Calculated properties

| compound | space group | theory | remark | ionic part of the EO coefficient r41 [pm/V] | ionic part of the EO coefficient r52 [pm/V] | ionic part of the EO coefficient r61 [pm/V] | ionic part of the EO coefficient r43 [pm/V] | ionic part of the EO coefficient r22 [pm/V] | ionic part of the EO coefficient r63 [pm/V] |
|---|---|---|---|---|---|---|---|---|---|
| Na2C2O4N8·3H2O | C2 | DFT-r2SCAN | signs depend on the cell's orientation | 1.39 | 1.27 | -0.63 | -1.29 | -0.30 | 0.40 |